| formula | space group | system | functional | remark | result | measured |
|---|---|---|---|---|---|---|
| (10-1) Y2ScCrS6 surface | No. 14 | top layer S, then S and S, from the bulk band edges | r²SCAN | - | surface EA 4.43 eV | - |
| Rb2MoO4 | No. 12 | - | r²SCAN | - | EFG V_zz (Mo) -2.64 ×10²¹ V/m²; (V_xx − V_yy)/V_zz at the Mo site 0.56; magnitude of C_Q(Mo) 1.41 MHz; Mo NQR frequency ν_NQR (highest line) 0.400 MHz | - |
| (110) zincblende SiC surface | - | top layer SiC, then SiC | r²SCAN | - | surface energy 3.19 J m-2 | SiC (phase not stated): mean surface energy = 2.8 J/m² (ceramic) |
| LiSrRhF6 | No. 149 | - | r2SCAN shifted to the HSE06 gap | - | direct absorption edge (α = 1 μm⁻¹) 4.75 eV; calculated blueshift of the absorption onset from the bandgap 0.07 eV; direct absorption edge (α = 10 μm⁻¹) 7.88 eV; linear absorption coefficient (direct transitions, 589 nm) 0.00 per μm; photovoltaic efficiency limit of a 0.5 μm film from direct optical transitions 0.0 % | - |
| In4AsSe3 | No. 139 | - | r2SCAN with the coupling to phonons | - | Sommerfeld coefficient γ (r2SCAN, SOC-corrected where applicable) 10.72 mJ/(mol K²) | - |
| non-crystalline Zr0.38Nb0.33Hf0.29O2.165 | - | - | r2SCAN+rVV10 | a learned potential made the glass; this method failed its lab check; its conductivities tend to be low | thermal conductivity at 600 K from Allen-Feldman theory 1.05 W/m-K | - |
| Cs2SrYbAs2 | No. 115 | - | r2SCAN+rVV10 | - | distance to the convex hull 30 meV atom⁻¹; E_coh per atom 2.98 eV/atom; density ρ 4.92 g/cc; formation energy with SOC -0.995 eV/atom | - |
| LaY2Ga | No. 123 | - | r²SCAN | - | ρ × λ (worst axis) 124 ×10⁻¹⁶ Ω m² | - |
| Ca2AlSbO6 | No. 14 | - | r²SCAN | - | 3p-projected electron count per Al site in the occupied bands 0.7; centroid of the occupied Al 3p PDOS (E_VBM = 0) -3.86 eV; 5s-projected electron count per Sb site in the occupied bands 0.6; centroid of the occupied Sb 5s PDOS (E_VBM = 0) -7.97 eV; 5p-projected electron count per Sb site in the occupied bands 1.1; centroid of the occupied Sb 5p PDOS (E_VBM = 0) -4.64 eV | - |
| TiPd | No. 123 | - | r²SCAN | - | Ti–Pd nearest-neighbor distance 2.78 Å | - |
| MnPd7Be8 | Pm-3m | - | r²SCAN | - | magnetic moment per atom 0.00 μB/atom | - |
| Zn2BeO3 | No. 44 | - | r2SCAN with HSE06 band edges | - | p-type pinning level above the valence band edge 0.32 eV; n-type doping limit (E_CBM − E_F) -0.80 eV | - |
| Sr2PtH6 | No. 139 | - | r²SCAN | the crystal is unstable | energy required to liberate one H2 molecule 0.38 eV per molecule | - |
| Cd3ZnSe4 | I-42m | - | PBEsol | - | calculated smallest direct gap 0.612 eV | - |
| Zr2Pt9Sb | No. 123 | - | r²SCAN | - | calculated E_g (with SOC) 0.00 eV | - |
| Ba3SnTeS4 | No. 63 | fluorine substitutional on sulfur (F_S), 8f site, fractional coordinates 0, 0.11, 0.55 | r2SCAN+rVV10 with HSE06 band edges | - | zero-phonon line (ZPL) for hole capture at q = 0 1.42 eV; d_FC (hole capture, initial charge state 0) 1.38 eV | - |